Computed values

triclinic Sc₁₃Al₂ intermetallic (space group P1̄); r2SCAN meta-GGA; Sc 3d partial density of states at the Fermi level per eV per Sc atom: 0.96; Al 3p partial density of states at the Fermi level per eV per Al atom: 0.29
trigonal HfSnSe₂Te₂ (space group P3̄m1), -3.6% uniaxial deformation along [0001], cell otherwise fixed; HSE06+D3(BJ); computed energy band gap: 0.00 eV
tetragonal Ta₄N₅ (tantalum nitride) (space group I4/m), compare: mixture; BEEF-vdW; BEEF-vdW formation energy: -0.998 eV per atom; formation energy uncertainty from the BEEF-vdW ensemble: 0.218 eV per atom; spread in the energy relative to the mixture of competing phases: 34 meV atom⁻¹; share of ensemble functionals that energetically favor it over the mixture of competing phases: 12 %
LiNb2Se4 (space group P-3m1); r2SCAN+rVV10; E_form: -1.15 eV per atom
orthorhombic MgTiCdGa intermetallic (space group Pmmm), -1.5% (010) biaxial strain, out-of-plane dimension fixed; vdW-DF2; reflectivity R(λ = 589 nm): 51.26 %; index of refraction at 589 nm: 3.833; extinction coefficient at 589 nm: 2.846; index of refraction at 193 nm: 0.417; extinction coefficient at 193 nm: 2.190
rhombohedral Fr₂AgGa₃F₁₂ (francium silver gallium fluoride) (space group R3̄m); r2SCAN with spin–orbit coupling; VB spin splitting: 0.00 meV; linear-in-k valence-band spin-splitting parameter: 0.00 eV Å; conduction-electron spin splitting: 0.00 meV; k-linear conduction-band spin-splitting coefficient: 0.00 eV Å
YFe2Ga (space group Pmma); r2SCAN meta-GGA; occupation n_4p per Ga atom: 2.5; band center ε_4p − E_F of occupied Ga states: -2.56 eV
SnSi3 (space group P-3m1), at 3 GPa; HSE06 hybrid DFT; computed energy band gap: 0.40 eV
orthorhombic Be₄H₇Br (space group Pmn2₁); r2SCAN meta-GGA; computed direct band gap: 5.87 eV
tetra-auricupride (AuCu), uniaxial strain ε = -1% along [110]; TASK; DOS within ~0.2 eV of E_F: 0.270 states/eV per atom; avg. Fermi velocity v_F: 10.44 10⁵ m/s
cubic BaSr₇Nb₈O₂₄ (barium strontium niobium oxide) (space group Pm3̄m); r2SCAN meta-GGA; optical reflectivity R at 450 nm: 6 %; optical reflectivity R at 550 nm: 16 %; optical reflectivity R at 633 nm: 83 %; optical reflectivity R at 650 nm: 85 %
monoclinic Ba₄CuN₃ (barium copper nitride) (space group P2/m); r2SCAN meta-GGA; largest local moment: 0.23 Bohr magnetons; magnetization: 0.01 T; magnitude of the spin polarisation P at the Fermi energy: 48 %; min(E_non-FM) − E_FM: -48 meV per magnetic atom